Calculations on Li₃CdGa (space group P2₁/m) with DFT (r2SCAN) yield a ⟨q_Bader⟩(Li) of 0.85 e, a ⟨q_Bader⟩(Cd) of -1.22 e and a ⟨q_Bader⟩(Ga) of -1.32 e.
With DFT (r2SCAN), we obtain for La2Pt3Ga4Sn (space group P-4m2) a ⟨q_Bader⟩(La) of 1.62 e, a ⟨q_Bader⟩(Pt) of -1.44 e, a ⟨q_Bader⟩(Ga) of 0.27 e and a ⟨q_Bader⟩(Sn) of -0.01 e.
Calculations on BaAgZnIn₂ (space group Imm2) with DFT (r2SCAN) yield a ⟨q_Bader⟩(Ba) of 1.25 e, a ⟨q_Bader⟩(Ag) of -0.48 e, a ⟨q_Bader⟩(Zn) of -0.24 e and a ⟨q_Bader⟩(In) of -0.27 e.
With DFT (r2SCAN), we obtain for Y₂IrSn (space group P2₁/m) a ⟨q_Bader⟩(Y) of 1.64 e, a ⟨q_Bader⟩(Ir) of -2.19 e and a ⟨q_Bader⟩(Sn) of -1.09 e.
Calculations on Cs2BaTa2O7 (space group I4/mmm) with DFT (r2SCAN) yield a ⟨q_Bader⟩(Cs) of 0.85 e, a ⟨q_Bader⟩(Ba) of 1.58 e, a ⟨q_Bader⟩(Ta) of 2.98 e and a ⟨q_Bader⟩(O) of -1.32 e.
Calculations on Au4SnSb3 (space group Pm-3m) with DFT (r2SCAN) yield a ⟨q_Bader⟩(Au) of -0.61 e, a ⟨q_Bader⟩(Sn) of 0.79 e and a ⟨q_Bader⟩(Sb) of 0.55 e.
With DFT (r2SCAN), we obtain for Ni₃Zn₂Ga (space group P3̄m1) a ⟨q_Bader⟩(Ni) of -0.27 e, a ⟨q_Bader⟩(Zn) of 0.26 e and a ⟨q_Bader⟩(Ga) of 0.30 e.
With DFT (r2SCAN), we obtain for Cs₂Mo₇O₂₂ (space group C2/c) a ⟨q_Bader⟩(Cs) of 0.93 e, a ⟨q_Bader⟩(Mo) of 2.79 e and a ⟨q_Bader⟩(O) of -0.97 e.
Calculations on Y₂CoGe₂ (space group C2/m) with DFT (r2SCAN) yield a ⟨q_Bader⟩(Y) of 1.57 e, a ⟨q_Bader⟩(Co) of -0.51 e and a ⟨q_Bader⟩(Ge) of -1.32 e.
Calculations on Co₅SiB₂ (space group I4/mcm) with DFT (r2SCAN) yield a ⟨q_Bader⟩(Co) of 0.09 e, a ⟨q_Bader⟩(Si) of 0.21 e and a ⟨q_Bader⟩(B) of -0.32 e.
With r²SCAN+rVV10, we obtain for InTi₄Te₈ (space group R3̄m) a ⟨q_Bader⟩(In) of 0.72 e, a ⟨q_Bader⟩(Ti) of 1.47 e and a ⟨q_Bader⟩(Te) of -0.83 e.
Calculations on Li₃SrP₂ (space group C2/m) with DFT (r2SCAN) yield a ⟨q_Bader⟩(Li) of 0.85 e, a ⟨q_Bader⟩(Sr) of 1.41 e and a ⟨q_Bader⟩(P) of -1.99 e.
Calculations on Bi₂In₃O₈ (space group C2/m) with DFT (r2SCAN) yield a ⟨q_Bader⟩(Bi) of 2.07 e, a ⟨q_Bader⟩(In) of 1.94 e and a ⟨q_Bader⟩(O) of -1.24 e.
With DFT (r2SCAN), we obtain for Ni3Pt3Ga2 (space group Pmmm) a ⟨q_Bader⟩(Ni) of 0.17 e, a ⟨q_Bader⟩(Pt) of -0.70 e and a ⟨q_Bader⟩(Ga) of 0.80 e.
Calculations on Tl3YU2Se6 (space group C2/m) with r²SCAN+rVV10 yield a ⟨q_Bader⟩(Tl) of 0.56 e, a ⟨q_Bader⟩(Y) of 1.92 e, a ⟨q_Bader⟩(U) of 1.82 e and a ⟨q_Bader⟩(Se) of -1.21 e.
With DFT (r2SCAN), we obtain for Li3GdAs2 (space group P-3m1) a ⟨q_Bader⟩(Li) of 0.85 e, a ⟨q_Bader⟩(Gd) of 1.71 e and a ⟨q_Bader⟩(As) of -2.14 e.
With DFT (r2SCAN), we obtain for Sc2AuGa (space group P4/mmm) a ⟨q_Bader⟩(Sc) of 1.55 e, a ⟨q_Bader⟩(Au) of -1.83 e and a ⟨q_Bader⟩(Ga) of -1.28 e.
With DFT (r2SCAN), we obtain for Rb₅SbO₅ (space group C2/c) a ⟨q_Bader⟩(Rb) of 0.82 e, a ⟨q_Bader⟩(Sb) of 2.80 e and a ⟨q_Bader⟩(O) of -1.38 e.
With r²SCAN+rVV10, we obtain for C8H28AgBiBr8N4 (space group P-1) a ⟨q_Bader⟩(Ag) of 0.51 e, a ⟨q_Bader⟩(Bi) of 1.48 e, a ⟨q_Bader⟩(C) of 0.14 e, a ⟨q_Bader⟩(N) of -1.12 e, a ⟨q_Bader⟩(H) of 0.23 e and a ⟨q_Bader⟩(Br) of -0.63 e.
Calculations on V₆GaAl (space group Amm2) with DFT (r2SCAN) yield a ⟨q_Bader⟩(V) of 0.24 e, a ⟨q_Bader⟩(Ga) of -1.07 e and a ⟨q_Bader⟩(Al) of -0.35 e.
Calculations on zirconium titanate (ZrTiO₄) (space group P2₁2₁2) with DFT (r2SCAN) yield a ⟨q_Bader⟩(Zr) of 2.69 e, a ⟨q_Bader⟩(Ti) of 2.38 e and a ⟨q_Bader⟩(O) of -1.27 e.
Calculations on MnNi₁₄Zn (space group Amm2) with DFT (r2SCAN) yield a ⟨q_Bader⟩(Mn) of 0.64 e, a ⟨q_Bader⟩(Ni) of -0.06 e and a ⟨q_Bader⟩(Zn) of 0.20 e.
Calculations on HfRh₄Zn₃ (space group R3̄m) with DFT (r2SCAN) yield a ⟨q_Bader⟩(Hf) of 1.75 e, a ⟨q_Bader⟩(Rh) of -0.73 e and a ⟨q_Bader⟩(Zn) of 0.39 e.
With DFT (r2SCAN), we obtain for Sr4N2Se (space group Cmcm) a ⟨q_Bader⟩(Sr) of 1.38 e, a ⟨q_Bader⟩(N) of -2.01 e and a ⟨q_Bader⟩(Se) of -1.52 e.